Formula	Symmetry	Theory	Electronic heat capacity coefficient γ [mJ/(mol K²)]
Mo$_{5}$Nb$_{3}$	P4/mmm, #123	PBEsol+DMFT	9.912